DFT results

[r2SCAN+U+rVV10] monoclinic V2I3Br3 (space group Pm): molecular-field ordering temperature = 41 K, Θ_CW = 22 K, width of the magnon spectrum = 19 meV, largest spin-wave velocity = 4.6 km s⁻¹
[r2SCAN+rVV10] monoclinic C9H3FMn2O6 (space group C2/c): molecular-field ordering temperature = 30 K, Θ_CW = -61 K, width of the magnon spectrum = 3.7 meV, largest spin-wave velocity = 1.4 km s⁻¹
[r2SCAN meta-GGA] trigonal BaLa5Cr5TiO18 (space group P3): molecular-field ordering temperature = 302 K, Θ_CW = -299 K
[r2SCAN meta-GGA] tetragonal lanthanum iron phosphide LaFeP (space group P4/nmm) (remark: The state that began with all its spins parallel has moments of quite other sizes, and lies 63 meV per spin above this order in r2SCAN+rVV10, which is far less than in the model. So its spins don't follow the model, and none of these values can be relied on): molecular-field ordering temperature = 518 K, Θ_CW = -1010 K, width of the magnon spectrum = 270 meV, largest spin-wave velocity = 96 km s⁻¹
[r2SCAN meta-GGA] Mg3VO4 (space group P2/c): molecular-field ordering temperature = 726 K, Θ_CW = -759 K, width of the magnon spectrum = 130 meV, largest spin-wave velocity = 51 km s⁻¹, minimum spin-wave velocity = 2.5 km s⁻¹
[r2SCAN+U] monoclinic BaMn(SO4)2 (space group C2/m): molecular-field ordering temperature = 6.5 K, Θ_CW = -7.4 K
[r2SCAN meta-GGA] monoclinic thallium iron selenide TlFeSe2 (space group C2/m): molecular-field ordering temperature = 1920 K, Θ_CW = -2280 K, width of the magnon spectrum = 235 meV, largest spin-wave velocity = 97 km s⁻¹
[r2SCAN meta-GGA] tetragonal Nb2CrFe intermetallic (space group P4/mmm): molecular-field ordering temperature = 641 K, Θ_CW = 625 K
[r2SCAN+U] monoclinic Pb2MnV2O8(OH) (space group P2_1/m): molecular-field ordering temperature = 108 K, Θ_CW = 108 K, width of the magnon spectrum = 28 meV
[r2SCAN meta-GGA] tetragonal calcium iron gold phosphide CaFeAuP (space group P4/nmm): molecular-field ordering temperature = 727 K, Θ_CW = -957 K, width of the magnon spectrum = 359 meV, largest spin-wave velocity = 110 km s⁻¹
[r2SCAN+U] monoclinic copper magnesium manganese oxide CuMgMn3O8 (space group C2/m): molecular-field ordering temperature = 130 K, Θ_CW = 104 K
[r2SCAN meta-GGA] monoclinic francium chromium sulfide FrCr5S8 (space group C2/m): molecular-field ordering temperature = 309 K, width of the magnon spectrum = 76 meV
[r2SCAN meta-GGA] orthorhombic Sc6Fe2Ag intermetallic (space group Immm): molecular-field ordering temperature = 906 K, Θ_CW = 906 K, width of the magnon spectrum = 351 meV
[r2SCAN meta-GGA] La3MgAg (space group Cmcm): molecular-field ordering temperature = 136 K, Θ_CW = 123 K
[r2SCAN meta-GGA] Sr6Ga2RuO12 (space group C2/m): molecular-field ordering temperature = 55 K, Θ_CW = 3.2 K
[r2SCAN meta-GGA] AlRhO2 (space group P63/mmc): molecular-field ordering temperature = 133 K, Θ_CW = 133 K, width of the magnon spectrum = 284 meV